Simulation summary

Pb4SSeTe2 in P-1 by DFT-PBEsol => unit cell volume 240.5 Å³, number of formula units Z 1
Hf15Ti7RuWO48 in Cmm2 by DFT-r2SCAN => unit cell volume (144 atoms) 1701 Å³
ordered InP0.2As0.8 in Imm2 by SevenNet-0 (machine-learned potential) => unit cell volume 577.2 Å³, number of atoms in the cell 20
Y3O3SeF in R-3m by r²SCAN+rVV10 => unit cell volume (hexagonal axes, Z = 6) 769.4 Å³
C1 Mo2 P3 Ru2 in P3m1 by DFT-r2SCAN => unit cell volume 105.5 Å³, number of formula units Z 1
Cu5 Ir1 in C2/m by vdW-DF => unit cell volume (12 atoms) 158.3 Å³, volume per atom 13.20 Å³
zinc-blende AlAs by PET-MAD-S 1.6+D3(BJ) (machine-learned potential) => unit cell volume (Z = 4) 180.7 Å³
La3 Pt1 Rh2 in P6_322 by DFT-r2SCAN => unit cell volume 305.4 Å³, number of formula units Z 2
β-Na2S2 by DFT-r2SCAN => unit cell volume (Z = 2) 174.5 Å³
Co3 Ni3 Ru2 in P-4m2 by PET-OMat-S (machine-learned potential) => unit cell volume 93.40 Å³, number of atoms in the cell 8
Bi2 Te3 in C2/c by LAK (remark: doubtful: it relaxed to a cell whose proportions differ from the given one's by over 8%) => unit cell volume (Z = 4) 842.5 Å³, volume per atom 42.13 Å³
Cu2 Ni1 Sn1 in F-43m by DFT-HSE06 => unit cell volume (Z = 4) 218.6 Å³, volume per atom 13.66 Å³
CdZn3O4 in R3m by DFT-r2SCAN => unit cell volume (hexagonal axes, 24 atoms) 306.9 Å³
Al1 Ca2 Si3 Zn4 in C222 by DFT-PBEsol => unit cell volume (20 atoms) 353.8 Å³
C2 Hf1 N2 W3 in R-3m by DFT-PBEsol => unit cell volume (hexagonal axes) 253.6 Å³, number of atoms in the cell 24
C17H15PO4 in P1 by rVV10 (remark: doubtful: the cell isn't fully relaxed) => unit cell volume (37 atoms) 346.0 Å³
Ac1 Ba2 Nb1 O6 in Fm-3m by DFT-r2SCAN => unit cell volume 688.0 Å³, number of formula units Z 4
Co1 Ni1 Pd1 in C2/m by PET-OMat-S (machine-learned potential) => unit cell volume 149.4 Å³, number of atoms in the cell 12
B2 RhGa in Pm-3m by DFT-r2SCAN => unit cell volume (Z = 1) 27.12 Å³
ordered Hf0.5Ti0.5N in P-6m2 by PET-OMAD-S (machine-learned potential) => unit cell volume (4 atoms) 41.37 Å³
La3 Se5 in P6_3/mcm by r²SCAN+rVV10 => unit cell volume 426.7 Å³, number of formula units Z 2
Lu2AlGaB8 in Amm2 by PET-OMAD-S (machine-learned potential) => unit cell volume (24 atoms) 233.4 Å³
F6 La1 Rb2 in P-62m by DFT-r2SCAN => unit cell volume (9 atoms) 160.8 Å³, volume per atom 17.87 Å³
RhBi2 in P21/c by SevenNet-0 (machine-learned potential) => unit cell volume 305.7 Å³, number of atoms in the cell 12, volume per atom 25.47 Å³
Co2 Ni2 P1 in P4/nmm by DFT-r2SCAN => unit cell volume 112.3 Å³, number of formula units Z 2
Al2 As1 P1 in P-4m2 by SevenNet-0+D3(BJ) (machine-learned potential) => unit cell volume 85.90 Å³, number of formula units Z 1, volume per atom 21.47 Å³
GaSb-I by DFT-PBEsol => unit cell volume 228.4 Å³, number of atoms in the cell 8
ordered Ge0.5Sn0.5O2 in P6_3mc by DFT-r2SCAN => unit cell volume 294.6 Å³, number of atoms in the cell 12
O11 Sc2 Ti4 in C2/m by DFT-r2SCAN => unit cell volume (Z = 2) 400.8 Å³
Ba3 Cu2 Ga1 in C2/m by DFT-r2SCAN => unit cell volume 2712 Å³, number of atoms in the cell 72, volume per atom 37.66 Å³
Al3 Bi3 Y10 in P-62m by DFT-r2SCAN => unit cell volume 454.7 Å³, number of formula units Z 1
Al2 K1 Rb1 Si2 in P4mm by mBEEF => unit cell volume 159.1 Å³, number of formula units Z 1, volume per atom 26.51 Å³